Simulation summary

We ran r²SCAN on LiSiON (Iba2) and found that its unit cell volume is 315.5 Å³, its number of formula units Z is 8 and its volume per atom is 9.860 Å³.